Computed values

Crystal & Space group & Method & Permittivity at 633 nm (ε1) & Permittivity at 633 nm (ε2) \\
\hline
trigonal Ba2 Ga6 Ir1 & P-3m1 & r2SCAN & -8.0 & 18 \\
Ir3Zn & I4/mmm & r2SCAN & -4.9 & 37 \\
tetragonal Al4 Ca1 Pd2 & P4$_{2}$/mnm & r2SCAN & -11 & 20 \\
tetragonal Ca1 Hf1 Mg14 & P4/mmm & r2SCAN & -22 & 19 \\
tetragonal Ge2 Hf1 Sb2 Ti1 & P4mm & r2SCAN & 18 & 22 \\
cubic Co2 Hf1 Zn1 & Fm-3m & r2SCAN & 1.5 & 22 \\
orthorhombic Al1 Pt1 Sc1 Si1 & Cmc2$_{1}$ & r2SCAN & 4.9 & 22 \\
tetragonal Ba2 Pd1 Rh3 Sn4 & P-4m2 & r2SCAN & -6.8 & 11 \\
Y2Ir3AuSi4 & P-4m2 & r2SCAN & -4.4 & 12 \\
cubic C1 Cu1 Ni3 & Pm-3m & r2SCAN & -1.0 & 18 \\
La8As3PSe4 & R-3m & r2SCAN+rVV10 & 5.3 & 1.1 \\
Zr3Ti3Ge2Si & P-62m & r2SCAN & -3.3 & 20 \\
rhombohedral C1 Ga1 Ti2 & R-3m & r2SCAN & 4.7 & 24 \\
tetragonal In2 Ti3 Zn1 & P4/mmm & r2SCAN & 2.2 & 17 \\
orthorhombic Nb2 Ru2 Zn1 & Cmcm & r2SCAN & 16 & 33 \\
monoclinic Al2 Ga1 Zn2 & C2/m & r2SCAN & -44 & 24 \\